At the PET-MAD-S 1.6 (machine-learned potential) level, tetragonal InAlBaPo₄ (#93) shows a unit cell volume of 554.5 Å³, a number of atoms in the cell of 14 and a volume per atom of 39.61 Å³.

At the PBEsol+D3(BJ) level, sanguite (potassium trichlorocuprate(II)) (remark: not the ground state; doubtful) shows a conventional cell volume of 428.0 Å³, a number of formula units Z of 4 and a volume per atom of 21.40 Å³.